{"compound": "Fe2Sc4Si3B", "space_group": "Cm", "method": "r²SCAN", "unit-cell volume (20 atoms) [Å³]": 311.6}
{"compound": "VNbTe2Cl6O2F8", "space_group": "Pm", "method": "r²SCAN", "unit cell volume [Å³]": 381.2, "number of formula units Z": 1}
{"compound": "TlAgNa2Cl6", "space_group": "R3", "method": "PET-OMat-S (machine-learned potential)", "unit cell volume (hexagonal axes, 30 atoms) [Å³]": 787.7}
{"compound": "CaPbSn2O6", "space_group": "P4/mmm", "method": "GGA-PBEsol", "unit cell volume (10 atoms) [Å³]": 132.8}
{"compound": "HfAgRbTe3", "space_group": "P2_1/m", "method": "MACE-MPA-0+D3(BJ) (machine-learned potential)", "unit cell volume [Å³]": 367.1, "number of atoms in the cell": 12}
{"compound": "CdI2-type palladium ditelluride", "method": "r²SCAN", "cell volume V (Z = 1) [Å³]": 75.11}
{"compound": "Hf3Ca2O8", "space_group": "C2/m", "method": "r²SCAN", "unit cell volume [Å³]": 366.1, "number of formula units Z": 2}
{"compound": "Al4Ni2NbTa", "space_group": "Cm", "method": "RPBE", "unit-cell volume (16 atoms) [Å³]": 241.0}
{"compound": "Pb3Ti2SnO9", "space_group": "Pm", "method": "GGA-PBEsol", "volume of the unit cell [Å³]": 193.6, "number of formula units Z": 1}
{"compound": "SiO2", "space_group": "P6222", "method": "GGA-PBE", "unit-cell volume [Å³]": 125.9, "number of atoms in the cell": 9, "volume per atom [Å³]": 13.99}
{"compound": "GaNd2Ge2", "space_group": "Cmcm", "method": "r²SCAN", "unit-cell volume [Å³]": 471.0, "number of atoms in the cell": 20}
{"compound": "V4O9F2", "space_group": "I4mm", "method": "r²SCAN+U", "volume of the unit cell [Å³]": 486.9, "number of atoms in the cell": 30}